Calculated properties

a-SiAlON (20.7 at.% Si, 16.3 at.% Al, 57.3 at.% O and 5.7 at.% N) by r²SCAN+rVV10 (remark: a learned potential made the glass) → electronic dielectric constant 2.57, static dielectric constant ε0 5.95
amorphous aluminum niobium tellurium oxide (Al/(Al+Nb+Te) = 0.38, Nb/(Al+Nb+Te) = 0.11) by r²SCAN+rVV10 (remark: a learned potential made the glass) → electronic dielectric constant 3.84, static dielectric constant ε0 14.9
a-AlBaBON (34.3 at.% Al, 10.4 at.% Ba, 2.4 at.% B, 28.1 at.% O and 24.9 at.% N) by r²SCAN+rVV10 (remark: a learned potential made the glass) → electronic dielectric constant 3.60, static dielectric constant ε0 10.8
a-(Hf0.93Zr0.07)O2 by r²SCAN+rVV10 (remark: a learned potential made the glass) → electronic dielectric constant 4.43, static dielectric constant ε0 20.5
a-AlSiON (39.1 at.% Al, 5.3 at.% Si, 27.8 at.% O and 27.8 at.% N) by r²SCAN+rVV10 (remark: a learned potential made the glass) → electronic dielectric constant 3.52, static dielectric constant ε0 9.13
amorphous aluminum zirconium lutetium oxide (Zr/(Al+Zr+Lu) = 0.29, Lu/(Al+Zr+Lu) = 0.11) by r²SCAN+rVV10 (remark: a learned potential made the glass) → electronic dielectric constant 3.51, static dielectric constant ε0 12.9
amorphous silicon aluminum titanium boron oxide (Al/(Si+Al+Ti+B) = 0.16, Ti/(Si+Al+Ti+B) = 0.15, B/(Si+Al+Ti+B) = 0.11) by r²SCAN+rVV10 (remark: a learned potential made the glass; the cells have voids) → electronic dielectric constant 2.49, static dielectric constant ε0 5.14
amorphous niobium lanthanum oxide (La/(Nb+La) = 0.47) by r²SCAN+rVV10 (remark: a learned potential made the glass) → electronic dielectric constant 4.36, static dielectric constant ε0 22.8
a-LaAlON (21.9 at.% La, 20.2 at.% Al, 47.5 at.% O and 10.4 at.% N) by r²SCAN+rVV10 (remark: a learned potential made the glass) → electronic dielectric constant 3.96, static dielectric constant ε0 18.5
amorphous silicon magnesium oxide (Mg/(Si+Mg) = 0.22) by r²SCAN+rVV10 (remark: a learned potential made the glass) → electronic dielectric constant 2.20, static dielectric constant ε0 4.45
amorphous Al50Ta50 oxide by r²SCAN+rVV10 (remark: a learned potential made the glass) → electronic dielectric constant 3.58, static dielectric constant ε0 12.6